r2SCAN+SOC predicts that holes in Li2Ga2GeS6 [Fdd2] has a S (900 K, doping 1e+18 cm⁻³) of 749 μV K⁻¹, a S (900 K, doping 1e+19 cm⁻³) of 551 μV K⁻¹, a S (900 K, doping 1e+20 cm⁻³) of 355 μV K⁻¹ and a S (900 K, doping 1e+21 cm⁻³) of 173 μV K⁻¹.

r2SCAN+rVV10 predicts that P63mc GaN(10-10) on P41212 SiO2(001) has a shortest distance across the interface of 1.75 Å.

DFT (PBEsol) gives NaPd2H [Fd-3m] a lowest zone-center optical phonon frequency (negative if imaginary) of 48.78 cm⁻¹.

r2SCAN+rVV10 gives amorphous Si83Li17 oxide (remark: a learned potential made the glass) a material density of 2.27 g cm⁻³.

DFT (r2SCAN) predicts that SrAuAl4Ge2(10-11) surface [R-3m] (outermost layer a half-occupied layer of Sr, subsurface Al) has a work function of 3.38 eV.

DFT (r2SCAN) predicts that In6As5Sb [P3m1] has a lowest zone-center optical phonon frequency (negative if imaginary) of 25.98 cm⁻¹, a direction-averaged lattice contribution to the thermal conductivity at 300 K of 13.52 W m⁻¹ K⁻¹, a κ_L perpendicular to c at 300 K of 14.73 W m⁻¹ K⁻¹ and an isotopically pure lattice thermal conductivity κ_pure at 300 K, averaged over x, y and z of 13.55 W m⁻¹ K⁻¹.

DFT (PBEsol) gives ZrTiV3Fe [R3m] a volume of 14.5 A^3/atom.

mTASK gives Cs2HfBr6 [P-3m1] a calculated E_g (direct) of 4.744 eV.